| Compound | Space group | Case | Theory | Remark | Result |
|---|---|---|---|---|---|
| Li7Sn2 | Cmmm | - | DFT-r2SCAN | - | spectral reflectance R(λ) at 450 nm 48 %; spectral reflectance R(λ) at 550 nm 53 %; spectral reflectance R(λ) at 633 nm 51 %; spectral reflectance R(λ) at 650 nm 51 % |
| MgIn₂SnO₆ | R3 | - | DFT-r2SCAN | - | linear strain along a (%) per 1% increase in volume 0.27; percentage change in lattice constant c for a volume change of 1% 0.46 |
| ordered Cs₀.₂₅K₀.₅Li₀.₂₅Ge₀.₅Si₀.₅(010) surface | Pnma | - | DFT-r2SCAN | perhaps lowered by a distortion | γ_surf 0.32 J m-2 |
| Y₄Pd₃Ga | Pmm2 | - | DFT-r2SCAN | - | volume per atom 22.7 Å3/atom |
| LaNiCu₂ | P1̄ | - | DFT-r2SCAN | - | calculated electronic band gap 0.00 eV |
| brannerite-type CdV2O6 | C2/m | interstitial Cd | DFT-HSE06 | - | double donor level (+1/+2) above E_v 2.15 eV; double donor level (+1/+2) below E_c 1.53 eV; donor level (0/+1) above E_v 2.56 eV; donor level (0/+1) below E_c 1.12 eV; acceptor level (-1/0) above E_v 3.19 eV; acceptor level (-1/0) below E_c 0.50 eV |
| Li2CoMnCl6 | R3 | - | r2SCAN+U | - | total magnetic moment per atom 0.20 μB/atom |
| Zn₂GeO₄ | R3̄ | - | revPBE | - | formation enthalpy -1.44 eV atom⁻¹ |
| BiSbTe₂S | R3m | - | r2SCAN+rVV10 | - | specific heat c_v at 298 K 0.197 J/(g K) |
| zinc-blende ZnSe | F4̄3m | Kᵢ migration, q = +1 | DFT-r2SCAN | - | migration barrier for 3D diffusion 0.70 eV |
| Ba₂IrAuGe | P4/nmm | - | PET-MAD-S 1.6 (machine-learned potential) | - | formation enthalpy -0.66 eV atom⁻¹ |
| Pt₄Ag | - | slab cut parallel to the (101) plane, roughly 10 Å in thickness, corresponding to a {531} face of the cubic parent | DFT-PBEsol | - | a-axis lattice constant 4.833 angstrom; b-axis lattice constant 4.833 angstrom; average distance from each atom to its closest neighbor 2.651 angstrom; separation of the outermost nuclei along the surface normal 8.808 angstrom |